Calculated properties

formula, symmetry, functional, result
monoclinic Hg2Ga2Br7, Cm, r2SCAN+rVV10, Hg 5d projected DOS at the Fermi level (states/eV per Hg atom) 0.019; Ga 4s projected DOS at the Fermi level (states/eV per Ga atom) 0.045; Ga 4p projected DOS at the Fermi level (states/eV per Ga atom) 0.046; Br 4p projected DOS at the Fermi level (states/eV per Br atom) 0.095
monoclinic Sc2Ti3Sn4, P2_1/c, DFT (r2SCAN), Sc 3d projected DOS at the Fermi level (states/eV per Sc atom) 0.56; Ti 3d projected DOS at the Fermi level (states/eV per Ti atom) 0.92; Sn 5s projected DOS at the Fermi level (states/eV per Sn atom) 0.007; Sn 5p projected DOS at the Fermi level (states/eV per Sn atom) 0.11
orthorhombic Sr3CaMg3, Cmmm, DFT (r2SCAN), Sr 4d projected DOS at the Fermi level (states/eV per Sr atom) 0.96; Ca 3d projected DOS at the Fermi level (states/eV per Ca atom) 0.71
Mg3HfNi4, P4/mmm, DFT (r2SCAN), Hf 5d projected DOS at the Fermi level (states/eV per Hf atom) 0.54; Ni 3d projected DOS at the Fermi level (states/eV per Ni atom) 0.37
Mo2NiB2, P4/mbm, DFT (r2SCAN), Mo 4d projected DOS at the Fermi level (states/eV per Mo atom) 0.64; Ni 3d projected DOS at the Fermi level (states/eV per Ni atom) 0.47; B 2p projected DOS at the Fermi level (states/eV per B atom) 0.070
tetragonal Ru3RhAl4, I4/mmm, DFT (r2SCAN), Ru 4d projected DOS at the Fermi level (states/eV per Ru atom) 1.06; Rh 4d projected DOS at the Fermi level (states/eV per Rh atom) 0.35; Al 3p projected DOS at the Fermi level (states/eV per Al atom) 0.14
rhombohedral Y8SnGe3Te4, R-3m, r2SCAN+rVV10, Y 4d projected DOS at the Fermi level (states/eV per Y atom) 0.13; Sn 5s projected DOS at the Fermi level (states/eV per Sn atom) 0.00; Sn 5p projected DOS at the Fermi level (states/eV per Sn atom) 0.16; Ge 4s projected DOS at the Fermi level (states/eV per Ge atom) 0.00; Ge 4p projected DOS at the Fermi level (states/eV per Ge atom) 0.11; Te 5s projected DOS at the Fermi level (states/eV per Te atom) 0.00
rhombohedral SrNiCu2, R-3m, DFT (r2SCAN), Sr 4d projected DOS at the Fermi level (states/eV per Sr atom) 0.35; Ni 3d projected DOS at the Fermi level (states/eV per Ni atom) 0.66; Cu 3d projected DOS at the Fermi level (states/eV per Cu atom) 0.11
La12InGa5, Immm, DFT (r2SCAN), La 5d projected DOS at the Fermi level (states/eV per La atom) 0.87; La 4f projected DOS at the Fermi level (states/eV per La atom) 0.084; In 5s projected DOS at the Fermi level (states/eV per In atom) 0.007; In 5p projected DOS at the Fermi level (states/eV per In atom) 0.55; Ga 4s projected DOS at the Fermi level (states/eV per Ga atom) 0.017; Ga 4p projected DOS at the Fermi level (states/eV per Ga atom) 0.43
orthorhombic Ca2Rh5Sn4, Fmmm, DFT (r2SCAN), Ca 3d projected DOS at the Fermi level (states/eV per Ca atom) 0.19; Rh 4d projected DOS at the Fermi level (states/eV per Rh atom) 0.42; Sn 5s projected DOS at the Fermi level (states/eV per Sn atom) 0.046; Sn 5p projected DOS at the Fermi level (states/eV per Sn atom) 0.32
Ag4SbSe4, C2/m, r2SCAN+rVV10, Ag 4d projected DOS at the Fermi level (states/eV per Ag atom) 0.11; Sb 5s projected DOS at the Fermi level (states/eV per Sb atom) 0.20; Sb 5p projected DOS at the Fermi level (states/eV per Sb atom) 0.081; Se 4p projected DOS at the Fermi level (states/eV per Se atom) 0.47
TaWMoCr, F-43m, DFT (r2SCAN), Ta 5d projected DOS at the Fermi level (states/eV per Ta atom) 0.21; W 5d projected DOS at the Fermi level (states/eV per W atom) 0.28; Mo 4d projected DOS at the Fermi level (states/eV per Mo atom) 0.46; Cr 3d projected DOS at the Fermi level (states/eV per Cr atom) 0.85
rhombohedral Al2Ti5N3, R-3m, DFT (r2SCAN), Al 3p projected DOS at the Fermi level (states/eV per Al atom) 0.12; Ti 3d projected DOS at the Fermi level (states/eV per Ti atom) 0.89; N 2p projected DOS at the Fermi level (states/eV per N atom) 0.11
HfTa2Cr8Al, P3m1, DFT (r2SCAN), Hf 5d projected DOS at the Fermi level (states/eV per Hf atom) 0.30; Ta 5d projected DOS at the Fermi level (states/eV per Ta atom) 0.31; Cr 3d projected DOS at the Fermi level (states/eV per Cr atom) 0.71; Al 3p projected DOS at the Fermi level (states/eV per Al atom) 0.098
Ba2BiS3, Immm, r2SCAN+rVV10, Ba 5d projected DOS at the Fermi level (states/eV per Ba atom) 0.021; Bi 6s projected DOS at the Fermi level (states/eV per Bi atom) 0.007; Bi 6p projected DOS at the Fermi level (states/eV per Bi atom) 0.31; S 3p projected DOS at the Fermi level (states/eV per S atom) 0.050
triclinic SrGa, P-1, DFT (r2SCAN), Sr 4d projected DOS at the Fermi level (states/eV per Sr atom) 0.49; Ga 4s projected DOS at the Fermi level (states/eV per Ga atom) 0.017; Ga 4p projected DOS at the Fermi level (states/eV per Ga atom) 0.53
orthorhombic Ti2IrZn5, Pbam, DFT (r2SCAN), Ti 3d projected DOS at the Fermi level (states/eV per Ti atom) 1.27; Ir 5d projected DOS at the Fermi level (states/eV per Ir atom) 0.43; Zn 3d projected DOS at the Fermi level (states/eV per Zn atom) 0.013
tetragonal HfNi6Ga, P4/mmm, DFT (r2SCAN), Hf 5d projected DOS at the Fermi level (states/eV per Hf atom) 0.11; Ni 3d projected DOS at the Fermi level (states/eV per Ni atom) 0.65; Ga 4s projected DOS at the Fermi level (states/eV per Ga atom) 0.014; Ga 4p projected DOS at the Fermi level (states/eV per Ga atom) 0.091
orthorhombic SrMn2B6, Immm, DFT (r2SCAN), Sr 4d projected DOS at the Fermi level (states/eV per Sr atom) 0.12; Mn 3d projected DOS at the Fermi level (states/eV per Mn atom) 0.45; B 2p projected DOS at the Fermi level (states/eV per B atom) 0.11
tetragonal La3RhSe2, I4/mmm, r2SCAN+rVV10, La 5d projected DOS at the Fermi level (states/eV per La atom) 0.95; La 4f projected DOS at the Fermi level (states/eV per La atom) 0.12; Rh 4d projected DOS at the Fermi level (states/eV per Rh atom) 0.26; Se 4p projected DOS at the Fermi level (states/eV per Se atom) 0.052
orthorhombic Ca3Ag9Ga2, Immm, DFT (r2SCAN), Ca 3d projected DOS at the Fermi level (states/eV per Ca atom) 0.35; Ag 4d projected DOS at the Fermi level (states/eV per Ag atom) 0.042; Ga 4s projected DOS at the Fermi level (states/eV per Ga atom) 0.057; Ga 4p projected DOS at the Fermi level (states/eV per Ga atom) 0.74
orthorhombic NbRhPt, Cmcm, DFT (r2SCAN), Nb 4d projected DOS at the Fermi level (states/eV per Nb atom) 0.99; Rh 4d projected DOS at the Fermi level (states/eV per Rh atom) 0.53; Pt 5d projected DOS at the Fermi level (states/eV per Pt atom) 0.41
orthorhombic Sr4AgZn3, Pmm2, DFT (r2SCAN), Sr 4d projected DOS at the Fermi level (states/eV per Sr atom) 0.89; Ag 4d projected DOS at the Fermi level (states/eV per Ag atom) 0.027; Zn 3d projected DOS at the Fermi level (states/eV per Zn atom) 0.005
Mg14SiBi, P-6m2, DFT (r2SCAN), Si 3p projected DOS at the Fermi level (states/eV per Si atom) 0.58; Bi 6s projected DOS at the Fermi level (states/eV per Bi atom) 0.008; Bi 6p projected DOS at the Fermi level (states/eV per Bi atom) 0.34
orthorhombic BaPtGe, Pnma, DFT (r2SCAN), Ba 5d projected DOS at the Fermi level (states/eV per Ba atom) 0.17; Pt 5d projected DOS at the Fermi level (states/eV per Pt atom) 0.14; Ge 4s projected DOS at the Fermi level (states/eV per Ge atom) 0.014; Ge 4p projected DOS at the Fermi level (states/eV per Ge atom) 0.30
tetragonal ScMgHfAg, P4mm, DFT (r2SCAN), Sc 3d projected DOS at the Fermi level (states/eV per Sc atom) 0.92; Hf 5d projected DOS at the Fermi level (states/eV per Hf atom) 1.19; Ag 4d projected DOS at the Fermi level (states/eV per Ag atom) 0.035
hexagonal CaNb3Se6, P6_3/mcm, DFT (r2SCAN), Ca 3d projected DOS at the Fermi level (states/eV per Ca atom) 0.094; Nb 4d projected DOS at the Fermi level (states/eV per Nb atom) 1.08; Se 4p projected DOS at the Fermi level (states/eV per Se atom) 0.10
monoclinic Sc4W2Ga3C3, C2/c, DFT (r2SCAN), Sc 3d projected DOS at the Fermi level (states/eV per Sc atom) 0.43; W 5d projected DOS at the Fermi level (states/eV per W atom) 0.65; Ga 4s projected DOS at the Fermi level (states/eV per Ga atom) 0.030; Ga 4p projected DOS at the Fermi level (states/eV per Ga atom) 0.23; C 2p projected DOS at the Fermi level (states/eV per C atom) 0.12
tetragonal LuNiBC, P4/nmm, DFT (r2SCAN), Lu 5d projected DOS at the Fermi level (states/eV per Lu atom) 0.19; Lu 4f projected DOS at the Fermi level (states/eV per Lu atom) 0.004; Ni 3d projected DOS at the Fermi level (states/eV per Ni atom) 0.16; B 2p projected DOS at the Fermi level (states/eV per B atom) 0.11; C 2p projected DOS at the Fermi level (states/eV per C atom) 0.11
monoclinic La4Ru2In5, P2/m, DFT (r2SCAN), La 5d projected DOS at the Fermi level (states/eV per La atom) 0.50; La 4f projected DOS at the Fermi level (states/eV per La atom) 0.090; Ru 4d projected DOS at the Fermi level (states/eV per Ru atom) 0.69; In 5s projected DOS at the Fermi level (states/eV per In atom) 0.041; In 5p projected DOS at the Fermi level (states/eV per In atom) 0.58
Y2MgSn, P4/mmm, DFT (r2SCAN), Y 4d projected DOS at the Fermi level (states/eV per Y atom) 0.83; Sn 5s projected DOS at the Fermi level (states/eV per Sn atom) 0.015; Sn 5p projected DOS at the Fermi level (states/eV per Sn atom) 0.19
Sc3Ti2Zn3, Immm, DFT (r2SCAN), Sc 3d projected DOS at the Fermi level (states/eV per Sc atom) 1.06; Ti 3d projected DOS at the Fermi level (states/eV per Ti atom) 1.03; Zn 3d projected DOS at the Fermi level (states/eV per Zn atom) 0.018